DFT results

When Ba2ZnF6 (space group #139) is calculated with r²SCAN (remark: with most of the surface rearranged), the elongation of the equilibrium shape is 1, the flatness of the equilibrium shape is 1.041, the share of the equilibrium shape on its main form of face is 91 %, the mean surface energy of the equilibrium shape is 0.46 J/m², the formation energy of a 5 nm particle is -3.604 eV per atom and the sphericity of the equilibrium shape is 0.88.
We ran r²SCAN+rVV10 on perovskite YScO3 and found that its elongation of the equilibrium shape is 1.03, its flatness of the equilibrium shape is 1.03, its share of the equilibrium shape on its main form of face is 60 %, its mean surface energy of the equilibrium shape is 1.613 J/m², its formation energy of a 5 nm particle is -3.760 eV per atom and its sphericity of the equilibrium shape is 0.93.
We ran r²SCAN on Ba3BiO6 (space group P21/c) (remark: with most of the surface rearranged) and found that its elongation of the equilibrium shape is 1.31, its flatness of the equilibrium shape is 1.04, its share of the equilibrium shape on its main form of face is 29 %, its mean surface energy of the equilibrium shape is 0.331 J/m², its formation energy of a 5 nm particle is -2.082 eV per atom and its sphericity of the equilibrium shape is 0.89.
We ran r²SCAN on Zr2TaC2 (space group #12) and found that its elongation of the equilibrium shape is 1.09, its flatness of the equilibrium shape is 1.09, its share of the equilibrium shape on its main form of face is 28 %, its mean surface energy of the equilibrium shape is 2.14 J/m², its formation energy of a 5 nm particle is -0.501 eV per atom and its sphericity of the equilibrium shape is 0.88.